Crystal; Symmetry; System; Theory; Remark; Result; measured
NaMgAlIrO6; C2, No. 5; -; r2SCAN+rVV10; -; "density 4.89 g/cm³; cohesive energy 5.10 eV/atom"; -
ZnAlSbTe; R3m, No. 160; -; r2SCAN; -; "density 4.81 g/cm³; cohesive energy 2.75 eV/atom; states at Fermi level 0.021 per eV per atom"; -
boron aluminum silicon magnesium oxide glass (B0.65Al0.19Si0.1Mg0.06O1.52); -; -; r2SCAN+rVV10; a learned potential made the glass; "density 2.098 g/cm³; Young's modulus 42.890 GPa; mean coordination of the cations 3.449; mean bond length 1.545 Å; formation energy -2.713 eV/atom"; -
AlSi; Pmma; -; r2SCAN; -; "density 2.53 g/cm³; energy above competing phases 27 meV/atom; cohesive energy 4.10 eV/atom; states at Fermi level 0.19 per eV per atom"; -
glassy Ca7Zr2Fe; -; -; r2SCAN; "a learned potential made the glass; the alloy has partly unmixed"; density 2.38 g/cm³; -
Ti2IrAl5; C2/m, No. 12; -; r2SCAN; -; "density 5.738 g/cm³; mean distance to the nearest neighbour 2.749 Å; lattice constant a 9.633 Å; lattice constant b 5.628 Å; lattice constant c 5.498 Å; β of the conventional cell 124.8 °"; -
Sr4GeN4; C2/c; -; r2SCAN; -; density 4.87 g/cm³; -
Ga3Sb2; P-3m1, No. 164; -; r2SCAN; -; "density 5.932 g/cm³; mean distance to the nearest neighbour 2.847 Å; lattice constant a 4.503 Å; lattice constant c 7.218 Å; mean distance from the Ga site to its first shell of neighbours 2.929 Å"; -
HfPt12Sn3; P4/mmm; -; r2SCAN; -; "density 18.36 g/cm³; energy above competing phases 0 meV/atom; cohesive energy 5.86 eV/atom; states at Fermi level 0.26 per eV per atom"; -
aluminum tantalum silicon titanium oxide glass (Al0.52Ta0.35Si0.08Ti0.05O1.915); -; -; a learned potential; -; "density 4.765 g/cm³; number density 74.258 atoms/nm³; mean coordination of the cations 4.792"; -
Sm3TiSb5; P6_3/mcm, No. 193; -; PBEsol; -; "density 8.16 g/cm³; energy above competing phases 7 meV/atom; states at Fermi level 0.34 per eV per atom"; -
YZrN2; R-3m, No. 166; -; r2SCAN; -; "density 6.57 g/cm³; energy above competing phases -7 meV/atom; cohesive energy 6.82 eV/atom; states at Fermi level 0.23 per eV per atom"; -
EuSnF7; P2_1, No. 4; -; r2SCAN; -; density 4.79 g/cm³; -
RbNi14Cu7Zn5Te2; P4mm, No. 99; -; r2SCAN; -; "density 8.22 g/cm³; energy above competing phases 57 meV/atom; cohesive energy 3.76 eV/atom; states at Fermi level 0.45 per eV per atom"; -
GeW2O7; P2/c; -; r2SCAN+U+rVV10; -; "density 7.36 g/cm³; energy above competing phases 89 meV/atom"; -
ordered NiGe0.875Si0.125; Pm, No. 6; -; r2SCAN; -; "density 7.96 g/cm³; energy above competing phases 11 meV/atom; cohesive energy 4.60 eV/atom; states at Fermi level 0.27 per eV per atom"; -
HfTaC; P3m1, No. 156; -; r2SCAN; -; "density 13.79 g/cm³; energy above competing phases 78 meV/atom; cohesive energy 7.99 eV/atom; states at Fermi level 0.77 per eV per atom"; -
amorphous Si72Ca17Y11 oxynitride with 20% N; -; -; r2SCAN+rVV10; a learned potential made the glass; density 3.00 g/cm³; -
La2PdGa12; P4/nbm; -; r2SCAN; -; density 6.91 g/cm³; -
K3Fe2GaO6; P2_1, No. 4; -; r2SCAN; -; "density 3.48 g/cm³; energy above competing phases 14 meV/atom; cohesive energy 4.52 eV/atom"; -
bismuth; R-3c, No. 167; no spin; r2SCAN+rVV10; -; "density 10.79 g/cm³; cohesive energy 2.39 eV/atom; states at Fermi level 0.445 per eV per atom"; "Bi (R-3m): cohesive energy = 209.6 kJ/mol, or 2.172 eV per atom (enthalpy of atomisation); Bi (phase not stated): density = 9.8 g/cm³ (solid phase)"
NaLuTe2; R-3m, No. 166; -; r2SCAN; -; "density 6.138 g/cm³; mean distance to the nearest neighbour 3.086 Å; lattice constant a 4.347 Å; lattice constant c 22.48 Å; mean distance from Te to its 6 nearest neighbours 3.134 Å"; -
Au5Sn2; P4/mmm, No. 123; -; r2SCAN; -; "density 14.20 g/cm³; mean distance to the nearest neighbour 2.867 Å; lattice constant a 4.170 Å; lattice constant c 8.223 Å; mean distance from the Au site to its first shell of neighbours 2.966 Å"; -
ScAsS; P3m1; -; PBEsol; -; "density 4.19 g/cm³; energy above competing phases 81 meV/atom; states at Fermi level 0.30 per eV per atom"; -